DFT results

## ZrGe₂SiO₈ (P2/m)
GGA-PBE results
volume of the conventional unit cell (Z = 2): 246.5 Å³

## AgCd (P4/mmm)
LDA results
volume of the conventional unit cell (2 atoms): 34.75 Å³

## PbP (Fm3̄m)
r²SCAN results
volume of the conventional unit cell (8 atoms): 192.0 Å³

## Mg₂Sc₂Cd₃Zn (P4̄m2)
HSE12s results
volume of the conventional unit cell (8 atoms): 164.9 Å³
volume per atom: 20.61 Å³

## ordered Mg₀.₂₅Cd₀.₇₅Te (P3m1)
GGA-PBEsol results
volume of the conventional unit cell (8 atoms): 271.9 Å³

## KCoO₂ (I4̄2d)
r2SCAN+U results
volume of the conventional unit cell: 236.3 Å³
number of formula units Z: 4
volume per atom: 14.77 Å³

## Ta₂RuRh (Fm3̄m)
MS-PBEl results
volume of the conventional unit cell (16 atoms): 252.1 Å³

## Sc₆Cu₄AlIn (I4/mmm)
PET-OMAD-S (machine-learned potential) results
volume of the conventional unit cell: 427.8 Å³
number of atoms in the cell: 24

## BaPbAlSbO6 (F-43m)
r²SCAN results
volume of the conventional unit cell: 494.0 Å³
number of atoms in the cell: 40
volume per atom: 12.35 Å³

## LaYCuZn (F4̄3m)
GGA-PBEsol results
volume of the conventional unit cell (Z = 4): 363.9 Å³
volume per atom: 22.74 Å³

## C₂₈H₂₆CuN₄O₆ (P1̄)
r2SCAN+rVV10 results
volume of the conventional unit cell (65 atoms): 600.6 Å³

## anatase-type ZrO₂ (I4₁/amd)
MACE-MPA-0 (machine-learned potential) results
volume of the conventional unit cell: 179.9 Å³
number of atoms in the cell: 12